First-principles data

AuNiSb [F-43m], (110) surface, slab thickness = 8.5 Å by PBEsol+DMFT → electronic specific heat coefficient 5.301 mJ/(mol K²)
Co4Ni [Immm], (001) surface, slab thickness = 6.1 Å by PBEsol+DMFT → electronic specific heat coefficient 107.40 mJ/(mol K²)
CoNi2Zn [P4mm] by PBEsol+DMFT → electronic specific heat coefficient 50.12 mJ/(mol K²)
ZrVSn [P4/nmm] by PBEsol+DMFT → electronic specific heat coefficient 4.788 mJ/(mol K²)
WCo5 [P-62m], (10-10) surface, slab thickness = 3.8 Å by PBEsol+DMFT → electronic specific heat coefficient 118.50 mJ/(mol K²)
Ti5Co3 [P4/mmm], P = 12 GPa by PBEsol+DMFT → electronic specific heat coefficient 23.768 mJ/(mol K²)
A15 triniobium aluminide (Nb3Al) [Pm-3n] by PBEsol+DMFT → electronic specific heat coefficient 19.016 mJ/(mol K²); vs measured: Sommerfeld coefficient 43.2 mJ/(mol K²) (A15)
V3PdN [Pm-3m] by PBEsol+DMFT → electronic specific heat coefficient 17.010 mJ/(mol K²)
ZrNiSi2 [Cmcm] by PBEsol+DMFT → electronic specific heat coefficient 1.896 mJ/(mol K²)
OsNi4 [Immm] by PBEsol+DMFT → electronic specific heat coefficient 18.795 mJ/(mol K²)
Hf2Ti4NiSb [Pm] by PBEsol+DMFT → electronic specific heat coefficient 17.480 mJ/(mol K²)
Ca2Ni4AgSb3 [P-4m2], on the lattice of Ca2Pd4AgSb3 by PBEsol+DMFT → electronic specific heat coefficient 28.80 mJ/(mol K²)
V3W6Cr2, (110) film, ~8 Å thick, indexed on the ordered crystal's axes by PBEsol+DMFT → electronic specific heat coefficient 32.88 mJ/(mol K²)
IrRhZnAl [F-43m], (110) surface, slab thickness = 8.4 Å by PBEsol+DMFT → electronic specific heat coefficient 5.148 mJ/(mol K²)
CuAl2-type iron digermanide (FeGe2) by PBEsol+DMFT → electronic specific heat coefficient 33.21 mJ/(mol K²)
VPtPdCu [F-43m] by PBEsol+DMFT → electronic specific heat coefficient 18.348 mJ/(mol K²)
Cr3Co [Pm-3n], +0.8% strain applied along the [001] axis by PBEsol+DMFT → electronic specific heat coefficient 26.808 mJ/(mol K²)
V4C2PS [P-6m2], (11-20) surface, slab thickness = 4.6 Å by PBEsol+DMFT → electronic specific heat coefficient 16.384 mJ/(mol K²)
Zr3Ni2Si3Ge [Cm] by PBEsol+DMFT → electronic specific heat coefficient 7.470 mJ/(mol K²)
Co2Ga3 [P-3m1] by PBEsol+DMFT → electronic specific heat coefficient 16.220 mJ/(mol K²)
RuPtZnAl [F-43m] by PBEsol+DMFT → electronic specific heat coefficient 2.964 mJ/(mol K²)
TiRh7 [Fm-3m] by PBEsol+DMFT → electronic specific heat coefficient 21.072 mJ/(mol K²)
NbPdSi [Pnma], +2% strain applied along the [100] axis by PBEsol+DMFT → electronic specific heat coefficient 4.572 mJ/(mol K²)
Pd5Cu4 [I4/mmm], (110) surface, slab thickness = 11.4 Å by PBEsol+DMFT → electronic specific heat coefficient 11.538 mJ/(mol K²)
PtNi6Cu [P4/mmm] by PBEsol+DMFT → electronic specific heat coefficient 98.88 mJ/(mol K²)
Cu7Co [I4/mmm] by PBEsol+DMFT → electronic specific heat coefficient 40.032 mJ/(mol K²)
La2NiP2 [I4/mmm], -1.5% biaxial strain in the (100) plane by PBEsol+DMFT → electronic specific heat coefficient 4.270 mJ/(mol K²)
RuSnPb7 [P-6] by PBEsol+DMFT → electronic specific heat coefficient 13.419 mJ/(mol K²)
Ni5GeS2 [I4/mmm], sheet, thickness of 2 layers by PBEsol+DMFT → electronic specific heat coefficient 16.864 mJ/(mol K²)
PdSe2 [Pa-3] by PBEsol+DMFT → electronic specific heat coefficient 5.016 mJ/(mol K²)
Ir5Ni [P4/mmm] by PBEsol+DMFT → electronic specific heat coefficient 15.348 mJ/(mol K²)
SnFeH [Pmma] by PBEsol+DMFT → electronic specific heat coefficient 20.046 mJ/(mol K²)